{"compound": "tetragonal In2Ga3Sb5", "space_group": "I-4m2, No. 119", "method": "PBEsol", "unit cell volume [Å³]": 618.3, "number of formula units Z": 2, "volume per atom [Å³]": 30.92}
{"compound": "trigonal ZrCu2P2", "space_group": "P-3m1, No. 164", "method": "PBEsol", "unit cell volume [Å³]": 75.00, "number of atoms in the cell": 5, "volume per atom [Å³]": 15.00}
{"compound": "monoclinic V2O2N", "space_group": "C2/m, No. 12", "method": "r2SCAN", "unit cell volume [Å³]": 215.6, "number of atoms in the cell": 20, "volume per atom [Å³]": 10.78}
{"compound": "rhombohedral Sc3Nb4FeC8", "space_group": "R-3m, No. 166", "method": "PBEsol", "unit cell volume (hexagonal axes, 48 atoms) [Å³]": 527.5}